r2SCAN run on Ce2NiPuS5 (Cmc21) finished: energy of cohesion = 5.36 eV per atom, D_calc = 6.37 g/cm³, DFT+SOC formation energy = -1.957 eV per atom
r²SCAN+rVV10 run on Cu₂K₂NpTe₄ (C2/m, monoclinic) finished: energy of cohesion = 3.69 eV per atom, D_calc = 5.93 g/cm³, DFT+SOC formation energy = -0.894 eV per atom
r2SCAN run on Na₂S₆Ti₂U (C2/m, monoclinic) finished: energy of cohesion = 4.80 eV per atom, D_calc = 4.00 g/cm³, DFT+SOC formation energy = -1.645 eV per atom
r2SCAN run on LiO₁₂P₄Rh (C2/c, monoclinic) finished: energy of cohesion = 5.16 eV per atom, D_calc = 3.40 g/cm³